First-principles data

We ran PBE0 on Hf on In's site next to Sn on Ga's site in InGaZnO4 (P2/m) (an ordered alloy) (remark: Hf_In–Sn_Ga(+2) can rearrange into a lower defect) and found that its binding energy (positive if they attract) (Hf_In(+1) + Sn_Ga(+1) → Hf_In–Sn_Ga(+2)) is -0.10 eV.

When BaTiGe2O7 (C2, monoclinic) is calculated with r²SCAN, the energy above hull is 111 meV/atom, the cohesive energy is 5.58 eV/atom and the density is 4.99 g/cm³.

When C11H8FN3O (Pc) is calculated with r²SCAN + spin-orbit coupling, the valence spin splitting is 0.00 meV and the conduction spin splitting is 0.00 meV.

When ZrPd4Au4 (I4/mmm, tetragonal) is calculated with r²SCAN, the bulk modulus is 166 GPa.

When C16H12ClNO3 (P-1, triclinic) is calculated with r²SCAN+rVV10 shifted to the HSE06 gap, the refractive index at 589 nm (at 38° from c) is 1.76, the refractive index at 589 nm (at 33° from b) is 1.79 and the refractive index at 589 nm (at 29° from a) is 2.02.

When Sr2CaIr (Pnma, orthorhombic) is calculated with r²SCAN, the field gradient Vzz (Sr) is 4.87 ×10²¹ V/m², the field gradient's asymmetry (Sr) is 0.54, the quadrupole coupling size (Sr) is 35.9 MHz, the highest NQR line (Sr) is 5.84 MHz, the field gradient Vzz (Ca) is -3.86 ×10²¹ V/m² and the field gradient's asymmetry (Ca) is 0.41.

We ran r²SCAN on MgPa8S17 (C2/m) and found that its net spin moment (with spin-orbit coupling) is 7.22 μB per formula unit.

When electrons in Ag2AuAsS4 (I-4) is calculated with r²SCAN + spin-orbit coupling (remark: The undoped crystal's own electrons and holes change the coefficient by 10 μV/K or more up to 10¹⁸ per cm³ at 600 K and up to 10¹⁹ at 900 K, and the second set's often at heavier doping and lower temperature too. Those values hang on the gap, and on giving electrons and holes the same relaxation time. r2SCAN usually makes a gap too narrow. HSE06 gives these bands a gap of 0.83 eV), the highest power factor over relaxation time (with a coefficient of at least 100 microvolt per K, 600 K) is 2.8 ×10¹⁰ W/(m K² s) and the highest power factor over relaxation time (with a coefficient of at least 100 microvolt per K, 900 K) is 6.4 ×10¹⁰ W/(m K² s).

We ran PET-OMAD-S (machine-learned potential) on gamma-TiAl (P4/mmm) (+3.6% shear strain between [001] and [110]) and found that its energy relative to the unstrained cell is 6.969 meV/atom and its shear stress is 3.934 GPa.

We ran r²SCAN on the largely disordered Al3Sr–a-ZrO2 interface, with 2 interfacial O atoms per nm² (remark: a learned potential made the glass) and found that its work function of the parted electrode is 3.281 eV and its unrelaxed work of separation is 2.793 J/m².

When mobile holes (h⁺) in Na2PdSe2 (Cmc21, orthorhombic) is calculated with HSE06 + spin-orbit coupling, the Seebeck coefficient at 900 K (doping 1e+18 per cm³) is 726 μV/K, the Seebeck coefficient at 900 K (doping 1e+19 per cm³) is 529 μV/K, the Seebeck coefficient at 900 K (doping 1e+20 per cm³) is 333 μV/K and the Seebeck coefficient at 900 K (doping 1e+21 per cm³) is 156 μV/K.

We ran GGA-PBEsol on Mn2GaGe (I4mm, tetragonal) and found that its energy of formation is -0.2 eV per atom.